Pb3ZrTi2O9 (Pmm2)
functional: LDA
conventional cell volume (15 atoms): 193.3 Å³

CoAlSi (P21/m)
functional: HSE06
volume of the unit cell (Z = 2): 79.44 Å³
volume per atom: 13.24 Å³

perovskite lanthanum titanium trioxide (#62)
functional: r2SCAN+U
unit cell volume: 252.2 Å³
number of formula units Z: 4

Co<sub>7</sub>Mg<sub>4</sub>P<sub>6</sub> (#229)
functional: r2SCAN
conventional cell volume: 409.4 Å³
number of formula units Z: 2
volume per atom: 12.04 Å³

In2SnGeGa2Se6 (Amm2)
functional: HSE06
unit-cell volume (24 atoms): 571.9 Å³

ScBN<sub>2</sub> (#156)
functional: PET-MAD-S 1.6 (machine-learned potential)
unit-cell volume: 41.28 Å³
number of formula units Z: 1
volume per atom: 10.32 Å³

AlIrNbLi (#129)
functional: PET-OMat-S (machine-learned potential)
volume of the unit cell (8 atoms): 122.9 Å³

SrAg2Se2 (P-3m1)
functional: PET-OMat-S (machine-learned potential)
conventional cell volume: 126.6 Å³
number of formula units Z: 1

metaboric acid (#4)
functional: r2SCAN+rVV10
unit cell volume (Z = 2): 50.16 Å³

LaRu2AsSi (I4mm)
functional: r2SCAN
unit cell volume: 181.9 Å³
number of formula units Z: 2

Cs<sub>3</sub>Ge<sub>3</sub>BrCl<sub>8</sub> (#31)
functional: r2SCAN+rVV10
unit cell volume (30 atoms): 936.6 Å³
volume per atom: 31.22 Å³

InSb<sub>3</sub>S<sub>6</sub> (#11)
functional: rVV10
unit-cell volume: 520.1 Å³
number of formula units Z: 2
volume per atom: 26.00 Å³

Ga<sub>3</sub>Mn (#221)
functional: r2SCAN
cell volume (Z = 1): 62.92 Å³

CdZn<sub>3</sub>Se<sub>4</sub>HCl (#11)
functional: HSE06+D3
cell volume V (20 atoms): 449.2 Å³
volume per atom: 22.46 Å³

AuBaGe<sub>3</sub> (#107)
functional: PBE
cell volume: 233.4 Å³
number of formula units Z: 2

AlCr<sub>6</sub>P (#200)
functional: MS1
cell volume (8 atoms): 89.68 Å³
volume per atom: 11.21 Å³

NpIn<sub>2</sub>Br<sub>3</sub>F<sub>3</sub> (#44)
functional: r2SCAN
unit cell volume: 817.9 Å³
number of formula units Z: 4
volume per atom: 22.72 Å³

Zn<sub>3</sub>NiLa<sub>2</sub>Ge<sub>4</sub> (#115)
functional: r2SCAN
unit cell volume (Z = 1): 190.0 Å³
volume per atom: 19.00 Å³

MoCrN<sub>2</sub> (#8)
functional: PBEsol
unit cell volume: 82.44 Å³
number of formula units Z: 2

Sm<sub>4</sub>Ba<sub>3</sub>O<sub>9</sub> (#146)
functional: r2SCAN
unit cell volume (hexagonal axes): 876.5 Å³
number of atoms in the cell: 48

PtPdNi<sub>2</sub>Te<sub>6</sub> (#146)
functional: r2SCAN
unit cell volume (hexagonal axes): 699.3 Å³
number of formula units Z: 3
volume per atom: 23.31 Å³

YTa2O6 (Pmn21)
functional: r2SCAN
unit-cell volume (18 atoms): 232.0 Å³

rhenium oxytrichloride (#12)
functional: r2SCAN
volume of the unit cell (20 atoms): 462.0 Å³

SnPbSSe (#160)
functional: PET-OMat-S (machine-learned potential)
cell volume (hexagonal axes, Z = 3): 330.0 Å³

CuCoTa<sub>2</sub> (#123)
functional: r2SCAN
unit cell volume (Z = 1): 56.90 Å³
volume per atom: 14.23 Å³

Cs2MnFe2Se4 (Ibam)
functional: r2SCAN
unit cell volume (36 atoms): 1015 Å³

Sc<sub>2</sub>YGdO<sub>6</sub> (#31)
functional: r2SCAN
cell volume V: 247.6 Å³
number of formula units Z: 2

Ag<sub>3</sub>TeI (#31)
functional: r2SCAN+rVV10
volume of the conventional unit cell: 281.4 Å³
number of atoms in the cell: 10

Re<sub>3</sub>La<sub>5</sub>N<sub>11</sub> (#123)
functional: r2SCAN
unit cell volume: 259.7 Å³
number of formula units Z: 1

Ni<sub>3</sub>Nb (#59)
functional: SCAN
cell volume (8 atoms): 95.19 Å³

ordered W<sub>0.75</sub>Mo<sub>0.25</sub>S<sub>0.5</sub>Se<sub>1.5</sub> (#156)
functional: CHGNet 0.3.0+D3(BJ) (machine-learned potential)
unit cell volume: 232.1 Å³
number of atoms in the cell: 12

Pb2ZrTiO6 (I4mm)
functional: rSCAN
unit cell volume (20 atoms): 269.1 Å³
volume per atom: 13.45 Å³